When FeRu4Al5 (No. 123) is calculated with r2SCAN, the Fe 3d partial density of states at the Fermi level per eV per Fe atom is 0.42, the Ru 4d partial density of states at the Fermi level per eV per Ru atom is 0.99 and the Al 3p partial density of states at the Fermi level per eV per Al atom is 0.13.
When TiFeCuAl (No. 216) is calculated with r2SCAN, the Ti 3d partial density of states at the Fermi level per eV per Ti atom is 1.16, the Fe 3d partial density of states at the Fermi level per eV per Fe atom is 0.47, the Cu 3d partial density of states at the Fermi level per eV per Cu atom is 0.22 and the Al 3p partial density of states at the Fermi level per eV per Al atom is 0.31.
When Mg23Ga6 (Fm-3m) is calculated with r2SCAN, the Ga 4s partial density of states at the Fermi level per eV per Ga atom is 0.054 and the Ga 4p partial density of states at the Fermi level per eV per Ga atom is 0.48.
We ran r2SCAN on BaCaGaGeN (No. 11) and found that its Ba 5d partial density of states at the Fermi level per eV per Ba atom is 0.029, its Ca 3d partial density of states at the Fermi level per eV per Ca atom is 0.008, its Ga 4s partial density of states at the Fermi level per eV per Ga atom is 0.00, its Ga 4p partial density of states at the Fermi level per eV per Ga atom is 0.021, its Ge 4s partial density of states at the Fermi level per eV per Ge atom is 0.00 and its Ge 4p partial density of states at the Fermi level per eV per Ge atom is 0.014.
When Ba6Pt2Se (R3) is calculated with r2SCAN, the Ba 5d partial density of states at the Fermi level per eV per Ba atom is 0.76, the Pt 5d partial density of states at the Fermi level per eV per Pt atom is 0.063 and the Se 4p partial density of states at the Fermi level per eV per Se atom is 0.14.
We ran r2SCAN+rVV10 on Hg2AuInS4 (No. 121) and found that its Hg 5d partial density of states at the Fermi level per eV per Hg atom is 0.001, its Au 5d partial density of states at the Fermi level per eV per Au atom is 0.013, its In 5s partial density of states at the Fermi level per eV per In atom is 0.00, its In 5p partial density of states at the Fermi level per eV per In atom is 0.00 and its S 3p partial density of states at the Fermi level per eV per S atom is 0.008.
When MnCuSb2 (No. 164) is calculated with r2SCAN, the Mn 3d partial density of states at the Fermi level per eV per Mn atom is 0.34, the Cu 3d partial density of states at the Fermi level per eV per Cu atom is 0.15, the Sb 5s partial density of states at the Fermi level per eV per Sb atom is 0.045 and the Sb 5p partial density of states at the Fermi level per eV per Sb atom is 0.43.
We ran r2SCAN on La2Ag2Al3 (No. 12) and found that its La 5d partial density of states at the Fermi level per eV per La atom is 0.85, its La 4f partial density of states at the Fermi level per eV per La atom is 0.085, its Ag 4d partial density of states at the Fermi level per eV per Ag atom is 0.067 and its Al 3p partial density of states at the Fermi level per eV per Al atom is 0.47.
We ran r2SCAN on Sr3Cu2O7 (No. 139) and found that its Sr 4d partial density of states at the Fermi level per eV per Sr atom is 0.025, its Cu 3d partial density of states at the Fermi level per eV per Cu atom is 0.23 and its O 2p partial density of states at the Fermi level per eV per O atom is 0.54.
When AgIn4 (I4/m) is calculated with r2SCAN, the Ag 4d partial density of states at the Fermi level per eV per Ag atom is 0.049, the In 5s partial density of states at the Fermi level per eV per In atom is 0.16 and the In 5p partial density of states at the Fermi level per eV per In atom is 0.31.
We ran r2SCAN+rVV10 on K2YPaSe4 (No. 10) and found that its Y 4d partial density of states at the Fermi level per eV per Y atom is 0.31, its Pa 6d partial density of states at the Fermi level per eV per Pa atom is 0.62, its Pa 5f partial density of states at the Fermi level per eV per Pa atom is 1.90 and its Se 4p partial density of states at the Fermi level per eV per Se atom is 0.033.
When VNiPt4 (No. 12) is calculated with r2SCAN, the V 3d partial density of states at the Fermi level per eV per V atom is 1.35, the Ni 3d partial density of states at the Fermi level per eV per Ni atom is 1.30 and the Pt 5d partial density of states at the Fermi level per eV per Pt atom is 0.57.
We ran r2SCAN on BaNi2In5 (No. 71) and found that its Ba 5d partial density of states at the Fermi level per eV per Ba atom is 0.27, its Ni 3d partial density of states at the Fermi level per eV per Ni atom is 0.36, its In 5s partial density of states at the Fermi level per eV per In atom is 0.037 and its In 5p partial density of states at the Fermi level per eV per In atom is 0.23.
When Fe2Pt (C2/m) is calculated with r2SCAN, the Fe 3d partial density of states at the Fermi level per eV per Fe atom is 0.62 and the Pt 5d partial density of states at the Fermi level per eV per Pt atom is 0.24.
When Zr4Ni2S (No. 12) is calculated with r2SCAN, the Zr 4d partial density of states at the Fermi level per eV per Zr atom is 0.71, the Ni 3d partial density of states at the Fermi level per eV per Ni atom is 0.34 and the S 3p partial density of states at the Fermi level per eV per S atom is 0.058.
When UPt (No. 63) is calculated with r2SCAN, the U 6d partial density of states at the Fermi level per eV per U atom is 0.53, the U 5f partial density of states at the Fermi level per eV per U atom is 1.44 and the Pt 5d partial density of states at the Fermi level per eV per Pt atom is 0.18.
When BaPd2Ga2 (No. 139) is calculated with r2SCAN, the Ba 5d partial density of states at the Fermi level per eV per Ba atom is 0.50, the Pd 4d partial density of states at the Fermi level per eV per Pd atom is 0.25, the Ga 4s partial density of states at the Fermi level per eV per Ga atom is 0.088 and the Ga 4p partial density of states at the Fermi level per eV per Ga atom is 0.62.
When CePdGa3 (No. 63) is calculated with r2SCAN, the Ce 5d partial density of states at the Fermi level per eV per Ce atom is 0.58, the Ce 4f partial density of states at the Fermi level per eV per Ce atom is 0.58, the Pd 4d partial density of states at the Fermi level per eV per Pd atom is 0.21, the Ga 4s partial density of states at the Fermi level per eV per Ga atom is 0.037 and the Ga 4p partial density of states at the Fermi level per eV per Ga atom is 0.22.
When rock salt ThN is calculated with r2SCAN, the Th 6d partial density of states at the Fermi level per eV per Th atom is 0.56, the Th 5f partial density of states at the Fermi level per eV per Th atom is 0.37 and the N 2p partial density of states at the Fermi level per eV per N atom is 0.066.
When HfCuGeAs (No. 129) is calculated with r2SCAN, the Hf 5d partial density of states at the Fermi level per eV per Hf atom is 0.24, the Cu 3d partial density of states at the Fermi level per eV per Cu atom is 0.030, the Ge 4s partial density of states at the Fermi level per eV per Ge atom is 0.020, the Ge 4p partial density of states at the Fermi level per eV per Ge atom is 0.11, the As 4s partial density of states at the Fermi level per eV per As atom is 0.003 and the As 4p partial density of states at the Fermi level per eV per As atom is 0.073.
When LaZn3In (No. 67) is calculated with r2SCAN, the La 5d partial density of states at the Fermi level per eV per La atom is 1.04, the La 4f partial density of states at the Fermi level per eV per La atom is 0.089, the Zn 3d partial density of states at the Fermi level per eV per Zn atom is 0.010, the In 5s partial density of states at the Fermi level per eV per In atom is 0.028 and the In 5p partial density of states at the Fermi level per eV per In atom is 0.32.
When Ba6AuSe2I3 (No. 12) is calculated with r2SCAN+rVV10, the Ba 5d partial density of states at the Fermi level per eV per Ba atom is 0.56, the Au 5d partial density of states at the Fermi level per eV per Au atom is 0.064, the Se 4p partial density of states at the Fermi level per eV per Se atom is 0.032 and the I 5p partial density of states at the Fermi level per eV per I atom is 0.018.
We ran r2SCAN on Mg2Ir2Al3 (No. 12) and found that its Ir 5d partial density of states at the Fermi level per eV per Ir atom is 0.41 and its Al 3p partial density of states at the Fermi level per eV per Al atom is 0.38.
When ZrBeSi (P63/mmc) is calculated with r2SCAN, the Zr 4d partial density of states at the Fermi level per eV per Zr atom is 0.29 and the Si 3p partial density of states at the Fermi level per eV per Si atom is 0.041.
We ran r2SCAN on La3Pd2Ge3 (Cmcm) and found that its La 5d partial density of states at the Fermi level per eV per La atom is 0.37, its La 4f partial density of states at the Fermi level per eV per La atom is 0.069, its Pd 4d partial density of states at the Fermi level per eV per Pd atom is 0.21, its Ge 4s partial density of states at the Fermi level per eV per Ge atom is 0.009 and its Ge 4p partial density of states at the Fermi level per eV per Ge atom is 0.48.
When Y2NiRh2Si3 (No. 38) is calculated with r2SCAN, the Y 4d partial density of states at the Fermi level per eV per Y atom is 0.59, the Ni 3d partial density of states at the Fermi level per eV per Ni atom is 0.40, the Rh 4d partial density of states at the Fermi level per eV per Rh atom is 0.24 and the Si 3p partial density of states at the Fermi level per eV per Si atom is 0.23.
We ran r2SCAN on Li2PaWO6 (No. 2) and found that its Pa 6d partial density of states at the Fermi level per eV per Pa atom is 0.018, its Pa 5f partial density of states at the Fermi level per eV per Pa atom is 0.15, its W 5d partial density of states at the Fermi level per eV per W atom is 0.27 and its O 2p partial density of states at the Fermi level per eV per O atom is 0.014.
When Y2IrSi (No. 38) is calculated with r2SCAN, the Y 4d partial density of states at the Fermi level per eV per Y atom is 0.56, the Ir 5d partial density of states at the Fermi level per eV per Ir atom is 0.37 and the Si 3p partial density of states at the Fermi level per eV per Si atom is 0.45.
We ran r2SCAN on LaVSi3 (No. 194) and found that its La 5d partial density of states at the Fermi level per eV per La atom is 0.076, its La 4f partial density of states at the Fermi level per eV per La atom is 0.028, its V 3d partial density of states at the Fermi level per eV per V atom is 0.42 and its Si 3p partial density of states at the Fermi level per eV per Si atom is 0.062.
When CaLaPtSi3 (Fmmm) is calculated with r2SCAN, the Ca 3d partial density of states at the Fermi level per eV per Ca atom is 0.16, the La 5d partial density of states at the Fermi level per eV per La atom is 0.29, the La 4f partial density of states at the Fermi level per eV per La atom is 0.047, the Pt 5d partial density of states at the Fermi level per eV per Pt atom is 0.084 and the Si 3p partial density of states at the Fermi level per eV per Si atom is 0.15.
When Ni2AuGa (No. 123) is calculated with r2SCAN, the Ni 3d partial density of states at the Fermi level per eV per Ni atom is 0.49, the Au 5d partial density of states at the Fermi level per eV per Au atom is 0.085, the Ga 4s partial density of states at the Fermi level per eV per Ga atom is 0.071 and the Ga 4p partial density of states at the Fermi level per eV per Ga atom is 0.097.
We ran r2SCAN on Sr2Mg3Cu2 (No. 12) and found that its Sr 4d partial density of states at the Fermi level per eV per Sr atom is 0.74 and its Cu 3d partial density of states at the Fermi level per eV per Cu atom is 0.050.